First-principles data

Formula  Space group  Case  Theory  Remark  Result
CuYTe2  P3m1  Cu-on-Y antisite defect  r²SCAN+rVV10 with HSE06 band edges  further charges may be stable  transition level above valence band (0/-1) 0.02 eV; transition level below conduction band (0/-1) 1.10 eV; transition level above valence band (-1/-2) 0.08 eV; transition level below conduction band (-1/-2) 1.04 eV
Ca2P2S6  P21/c  Br incorporated on the S sublattice, 4e site (0.38, 0.01, 0.76)  DD-RSH-CAM  further charges may be stable  transition level above valence band (+1/-1) 2.63 eV; transition level below conduction band (+1/-1) 2.30 eV
zinc-blende aluminum arsenide  F-43m  O incorporated on the As sublattice neighboring a vacancy on the As sublattice  r2SCAN  the host may rearrange around O_As–v_As(+1); the host may rearrange around O_As–v_As(0); O_As–v_As can rearrange into a lower defect  transition level above valence band (+1/0) 0.69 eV
amorphous Hf33.33O66.67  -  C interstitial, site-to-site average  HSE06  this method failed its lab check; a learned potential made the glass  transition level above valence band (+4/+3) 3.77 eV; transition level below conduction band (+4/+3) 1.85 eV; transition level above valence band (+3/+2) 2.02 eV; transition level below conduction band (+3/+2) 3.60 eV; transition level above valence band (+2/+1) 3.80 eV; transition level below conduction band (+2/+1) 1.82 eV
BeCN2  I-42d  H interstitial  r²SCAN with HSE06 band edges  -  transition level above valence band (+1/-1) 2.88 eV; transition level below conduction band (+1/-1) 2.93 eV
Zn3MgS4  P-43m  H interstitial  DD-RSH-CAM  -  transition level above valence band (+1/-1) 2.80 eV; transition level below conduction band (+1/-1) 1.57 eV
MgCu2GeTe4  I-42m  Cu-on-Mg antisite defect  r²SCAN+rVV10 with HSE06 band edges  -  transition level above valence band (0/-1) 0.05 eV; transition level below conduction band (0/-1) 0.83 eV
TiMg4N4  P-1  vacancy on the Mg sublattice, Wyck. 2i, x/a = 0.24, y/b = 0.98, z/c = 0.09  HSE06  -  transition level above valence band (0/-2) 1.07 eV; transition level below conduction band (0/-2) 1.72 eV
4H-silicon carbide  P63mc  B incorporated on the C sublattice neighboring O incorporated on the C sublattice  r2SCAN  -  transition level above valence band (+1/0) 2.04 eV; transition level above valence band (0/-1) 2.26 eV
hafnium disulphide (HfS2)  P63/mmc  F incorporated on the S sublattice  HSE06  -  transition level above valence band (+1/0) 1.85 eV; transition level below conduction band (+1/0) 0.03 eV
MgHg2Se3  Imm2  Li on Mg's site  HSE06  -  transition level above valence band (0/-1) 0.03 eV; transition level below conduction band (0/-1) 0.94 eV
Al2GaAs3  Cc  Mg incorporated on the Ga sublattice  DD-RSH-CAM  -  transition level above valence band (0/-1) 0.05 eV; transition level below conduction band (0/-1) 2.11 eV
δ′-SrSiO3  P21/c  Li on Sr's site, site 4e at 0.22 0.1 0.13  HSE06  further charges may be stable  transition level above valence band (+1/0) 0.50 eV; transition level below conduction band (+1/0) 6.01 eV; transition level above valence band (0/-1) 0.83 eV; transition level below conduction band (0/-1) 5.68 eV
CaF2  Fm-3m  vacancy of F next to interstitial H  r2SCAN  the atom fills the vacancy  transition level above valence band (+2/0) 3.55 eV
RbCdCl3  Pnma  Cd vacancy  HSE06  further charges may be stable  transition level above valence band (+2/0) 0.73 eV; transition level below conduction band (+2/0) 4.39 eV; transition level above valence band (0/-2) 1.98 eV; transition level below conduction band (0/-2) 3.14 eV
caesium cadmium bromide (CsCdBr3)  P63/mmc  vacancy on the Br sublattice  HSE06  -  transition level above valence band (+1/-1) 3.02 eV; transition level below conduction band (+1/-1) 1.10 eV
gamma-yttrium pyrosilicate  -  vacancy on the O sublattice, Wyckoff position 2a (0, 0, 0)  r²SCAN with HSE06 band edges  further charges may be stable  transition level above valence band (+2/0) 3.80 eV; transition level below conduction band (+2/0) 2.92 eV
Al7ScN8  Cm  Al-on-N antisite defect, 4b site (0.03, 0.26, 0.18)  r²SCAN with HSE06 band edges  further charges may be stable  transition level above valence band (+4/+3) 2.18 eV; transition level below conduction band (+4/+3) 3.17 eV; transition level above valence band (+3/+2) 2.75 eV; transition level below conduction band (+3/+2) 2.60 eV; transition level above valence band (+2/+1) 3.10 eV; transition level below conduction band (+2/+1) 2.25 eV
MgAl2TiO6  R3  Ti vacancy  r²SCAN with HSE06 band edges  -  transition level above valence band (-3/-4) 3.39 eV; transition level below conduction band (-3/-4) 1.85 eV
MgCaB14  Imma  Al incorporated on the B sublattice, 16j, frac. coords. 0.16 0.06 0.84  DD-RSH-CAM  -  transition level above valence band (+1/0) 0.38 eV; transition level below conduction band (+1/0) 1.43 eV
monoclinic zirconium dioxide  -  Ge incorporated on the Zr sublattice neighboring La incorporated on the Zr sublattice  HSE06  -  transition level above valence band (0/-1) 1.12 eV; transition level below conduction band (0/-1) 4.08 eV; transition level above valence band (-1/-3) 4.07 eV; transition level below conduction band (-1/-3) 1.14 eV
ReNa3Rb2O6  C2/m  N incorporated on the O sublattice, 8j, frac. coords. 0.22 0.37 0.7  DD-RSH-CAM  -  transition level above valence band (+3/+2) 1.15 eV; transition level below conduction band (+3/+2) 4.08 eV; transition level above valence band (0/-1) 3.81 eV; transition level below conduction band (0/-1) 1.42 eV
C6H5K2NaO7  P-1  O vacancy, site 2i at 0.41 0.09 0.2  HSE06  further charges may be stable  transition level above valence band (+2/+1) 0.17 eV; transition level below conduction band (+2/+1) 6.07 eV; transition level above valence band (+1/0) 0.55 eV; transition level below conduction band (+1/0) 5.69 eV
GeSi7  P-43m  In incorporated on the Ge sublattice  DD-RSH-CAM  -  transition level above valence band (0/-1) 0.05 eV; transition level below conduction band (0/-1) 0.89 eV